Calculated properties

BaCuF2 (Fm-3m)
functional: DFT (PBE)
magnetic moment: 0.00 μB/formula unit

MgTiZn2 intermetallic (P4/mmm, #123)
functional: r2SCAN meta-GGA
magnetic moment: 0.00 μB/formula unit

KFeO3 (R-3)
functional: r2SCAN meta-GGA
magnetic moment: 0.00 μB/formula unit

Rb2LiVO4 (Cmc21)
functional: r2SCAN meta-GGA
magnetic moment: 0.00 μB/formula unit

La4MoSeS2Te8 (Cm, #8)
functional: HSE06+D3(BJ)
remark: another spin order may be lower
magnetic moment: 1.23 μB/formula unit

Cd4GeSi3SbAs7 (P1, #1)
functional: r²SCAN+rVV10
magnetic moment: 0.00 μB/formula unit

Na3Er4CuPd24O32 (R3, #146)
functional: DFT (PBEsol)
remark: 4f moments left out
magnetic moment: 0.00 μB/formula unit

rubidium neptunium oxide Rb2NpO4 (I4/mmm, #139)
functional: r²SCAN+U
magnetic moment: 0.00 μB/formula unit

CaPbSn intermetallic (R3m, #160)
functional: r2SCAN meta-GGA
magnetic moment: 0.00 μB/formula unit

RuCo3Ni intermetallic (R3m, #160)
functional: DFT (PBEsol)
remark: another spin order may be lower
magnetic moment: 4.97 μB/formula unit

Mn2Pt3 intermetallic (I4/mmm, #139)
functional: HSE06 hybrid DFT
remark: not the ground state
magnetic moment: 9.44 μB/formula unit

calcium lanthanum iron germanide CaLaFe4Ge4 (P4/mmm, #123)
functional: r2SCAN meta-GGA
remark: another spin order may be lower
magnetic moment: 10.80 μB/formula unit

Mn3PdPt12 (P4/mmm)
functional: r2SCAN meta-GGA
magnetic moment: 0.00 μB/formula unit

CuNiCl3I (P1, #1)
functional: r2SCAN meta-GGA
remark: not the ground state
magnetic moment: 3.00 μB/formula unit

cesium vanadium oxide Cs3VO4 (Pnma, #62)
functional: r2SCAN meta-GGA
magnetic moment: 0.00 μB/formula unit

CsK3AuBi intermetallic (Cmcm, #63)
functional: r2SCAN meta-GGA
magnetic moment: 0.00 μB/formula unit